Calculated properties

HSE06 run on Cu2RhAl3 in P4/mmm finished: density of states within about 0.2 eV of the Fermi level = 0.258 states/eV per atom
DD-RSH-CAM run on RbPt2S3 in R-3m, S-site vacancy (VS) finished: transition level above valence band (-1/-2) = 2.46 eV, transition level below conduction band (-1/-2) = 0.14 eV
r2SCAN run on AgPdNpO6 in C2/c finished: states at Fermi level with spin-orbit coupling = 0.30 per eV per atom
r²SCAN+SOC run on CdCN2 in R-3m, n-type carriers finished: Seebeck coefficient at 300 K (doping 1e+18 per cm³) = -496 μV/K, Seebeck coefficient at 300 K (doping 1e+19 per cm³) = -307 μV/K, Seebeck coefficient at 300 K (doping 1e+20 per cm³) = -162 μV/K, Seebeck coefficient at 300 K (doping 1e+21 per cm³) = -54 μV/K